Crystal  Space group  Method  Result
RbRhNpSe3  P21/m  r2SCAN+rVV10  field gradient Vzz (Rb) -2.97 ×10²¹ V/m²; field gradient's asymmetry (Rb) 0.09; quadrupole coupling size (Rb) 9.58 MHz; highest NQR line (Rb) 4.80 MHz; field gradient Vzz (Rh) 6.11 ×10²¹ V/m²; field gradient's asymmetry (Rh) 0.95
Al2Cu4MgMn  I4_1/amd  DFT-r2SCAN  field gradient Vzz (Al) -0.49 ×10²¹ V/m²; field gradient's asymmetry (Al) 0.99; quadrupole coupling size (Al) 1.75 MHz; highest NQR line (Al) 0.462 MHz
KNaTeO3·3H2O  P31c  DFT-r2SCAN  field gradient Vzz (K) -1.39 ×10²¹ V/m²; field gradient's asymmetry (K) 0.00; quadrupole coupling size (K) 2.03 MHz; highest NQR line (K) 1.01 MHz; field gradient Vzz (Na) 0.25 ×10²¹ V/m²; field gradient's asymmetry (Na) 0.00
BePZr2  P2_1/m  DFT-r2SCAN  field gradient Vzz (Be) 0.29 ×10²¹ V/m²; field gradient's asymmetry (Be) 0.65; quadrupole coupling size (Be) 0.367 MHz; highest NQR line (Be) 0.196 MHz; field gradient Vzz (P) -1.06 ×10²¹ V/m²; field gradient's asymmetry (P) 0.31
F2O6P2Pt  P-3  r2SCAN+rVV10  field gradient Vzz (P) 4.15 ×10²¹ V/m²; field gradient's asymmetry (P) 0.00; field gradient Vzz (O) 13.4 ×10²¹ V/m²; field gradient's asymmetry (O) 0.57; quadrupole coupling size (O) 8.32 MHz; highest NQR line (O) 2.36 MHz
Sr2Y2Bi2P  I4/mmm  r2SCAN+rVV10  field gradient Vzz (Bi) -17.3 ×10²¹ V/m²; field gradient's asymmetry (Bi) 0.00; quadrupole coupling size (Bi) 176 MHz; highest NQR line (Bi) 29.4 MHz; field gradient Vzz (P) 3.58 ×10²¹ V/m²; field gradient's asymmetry (P) 0.00
V2As  Cmce  DFT-r2SCAN  field gradient Vzz (As) -1.49 ×10²¹ V/m²; field gradient's asymmetry (As) 0.27; quadrupole coupling size (As) 11.2 MHz; highest NQR line (As) 5.67 MHz
CGeTaV  P6_3mc  DFT-r2SCAN  field gradient Vzz (C) 0.13 ×10²¹ V/m²; field gradient's asymmetry (C) 0.00
Ce2Cl4S  C2/c  r2SCAN+U  field gradient Vzz (S) 1.39 ×10²¹ V/m²; field gradient's asymmetry (S) 0.43; quadrupole coupling size (S) 2.33 MHz; highest NQR line (S) 1.20 MHz
Ca3In2  C2/c  DFT-r2SCAN  field gradient Vzz (In) 6.95 ×10²¹ V/m²; field gradient's asymmetry (In) 0.44; quadrupole coupling size (In) 130 MHz; highest NQR line (In) 21.3 MHz
CaCu9Sn2  P4/mbm  DFT-r2SCAN  field gradient Vzz (Ca) -1.35 ×10²¹ V/m²; field gradient's asymmetry (Ca) 0.00; quadrupole coupling size (Ca) 1.33 MHz; highest NQR line (Ca) 0.285 MHz; field gradient Vzz (Sn) -4.84 ×10²¹ V/m²; field gradient's asymmetry (Sn) 0.72
AmB2O4Cl  P-1  DFT-r2SCAN  field gradient Vzz (Cl) -4.10 ×10²¹ V/m²; field gradient's asymmetry (Cl) 0.88; quadrupole coupling size (Cl) 8.09 MHz; highest NQR line (Cl) 4.54 MHz